{"formula": "SrMgS2", "sg": "P4/mmm", "xc": "DFT (PBEsol)", "electron band mass [mₑ]": 0.19}
{"formula": "Cs2SiH6", "sg": "Fm-3m", "case": "-2% uniaxial strain along [001]", "xc": "DFT (PBEsol)", "electron band mass [mₑ]": 0.42}
{"formula": "NaLiTi2O4", "sg": "P1", "xc": "r²SCAN+U", "electron band mass [mₑ]": 1.50}
{"formula": "tetragonal MgTiNi2Sb2", "sg": "I-42d", "xc": "r2SCAN meta-GGA", "electron band mass [mₑ]": 1.10}
{"formula": "VHBrCl6", "sg": "P1", "xc": "r²SCAN+rVV10", "electron band mass [mₑ]": 13.00}
{"formula": "trigonal LiSrScF6", "sg": "P-31c", "xc": "r2SCAN meta-GGA", "electron band mass [mₑ]": 44.00}
{"formula": "rhombohedral CsBa2TlI6", "sg": "R3", "xc": "r2SCAN meta-GGA", "electron band mass [mₑ]": 1.36}
{"formula": "Ba2MgBiAs", "sg": "Cmc21", "xc": "r²SCAN+rVV10", "electron band mass [mₑ]": 0.22}